DFT results

At the r2SCAN+rVV10 level, CoRhAl2 in #225 shows a unit-cell volume (16 atoms) of 197.9 Å³.

According to PET-OMAD-S+D3(BJ) (machine-learned potential), SmSI-type hafnium chloronitride has a cell volume V (hexagonal axes, Z = 6) of 289.0 Å³ and a volume per atom of 16.06 Å³.

According to SCAN, CoAg in #187 has a volume of the conventional unit cell of 28.40 Å³ and a number of formula units Z of 1.

According to SevenNet-0 (machine-learned potential), Hg2Zn3Se5 in #160 has a unit-cell volume (hexagonal axes) of 790.7 Å³ and a number of formula units Z of 3.

According to PBEsol+D3, calcium difluoride in #194 has a conventional cell volume of 69.14 Å³ and a number of atoms in the cell of 6.

At the r²SCAN level, Ca3Be3W2O12 in #230 shows a cell volume (160 atoms) of 1678 Å³.

According to PBEsol, trilithium arsenide in #225 has a cell volume of 224.6 Å³, a number of formula units Z of 4 and a volume per atom of 14.03 Å³.

At the GFN1-xTB (tight binding) level, Ag4Br3Cl in Pm-3m shows a cell volume V (8 atoms) of 194.9 Å³.

At the HISS level, VSn3 in #139 shows a volume of the conventional unit cell (8 atoms) of 189.5 Å³.

According to PET-MAD-S 1.6 (machine-learned potential), Cd2SePo in I-42d has a unit-cell volume of 531.3 Å³, a number of atoms in the cell of 16 and a volume per atom of 33.21 Å³.

At the PBEsol level, BaCu2P4 in #70 shows a unit-cell volume (56 atoms) of 1097 Å³.

At the r2SCANh level, Ca2YNbO6 in R3 shows a unit cell volume (hexagonal axes) of 408.0 Å³ and a number of atoms in the cell of 30.

According to r²SCAN, orthorhombic perovskite magnesium titanium trioxide has a cell volume V (20 atoms) of 196.8 Å³.

At the HSE06 level, MoZn2Al in #123 shows a cell volume V of 57.44 Å³ and a number of atoms in the cell of 4.

At the PET-OMAD-S (machine-learned potential) level, CsGaTe2 in #5 shows a unit cell volume (16 atoms) of 717.7 Å³ and a volume per atom of 44.86 Å³.

According to GFN1-xTB (tight binding), SiGe11 in P3m1 has a unit cell volume of 289.5 Å³, a number of atoms in the cell of 12 and a volume per atom of 24.13 Å³.

At the MACE-MPA-0 (machine-learned potential) level, YV2Al4 in #139 shows a cell volume (14 atoms) of 238.6 Å³.

According to MACE-MPA-0 (machine-learned potential), CoNi3Si8 in #47 has a cell volume of 159.4 Å³, a number of atoms in the cell of 12 and a volume per atom of 13.29 Å³.

According to r²SCAN, TaSi in #65 has a volume of the unit cell of 62.51 Å³ and a number of formula units Z of 2.

At the r2SCAN+rVV10 level, GeAs4 in #166 shows a cell volume (hexagonal axes) of 291.1 Å³, a number of formula units Z of 3 and a volume per atom of 19.41 Å³.

According to SevenNet-0 (machine-learned potential), Y2BiSbO8 in #65 has a volume of the conventional unit cell (Z = 2) of 345.1 Å³.

According to PBEsol, TiIrHgAl in #216 has a unit cell volume (16 atoms) of 253.3 Å³ and a volume per atom of 15.83 Å³.

According to AM05, potassium metaniobate in #148 has a unit cell volume (hexagonal axes) of 457.4 Å³ and a number of atoms in the cell of 30.

At the PBEsol level, gold monosulfide in #186 shows a unit cell volume of 86.59 Å³ and a number of atoms in the cell of 4.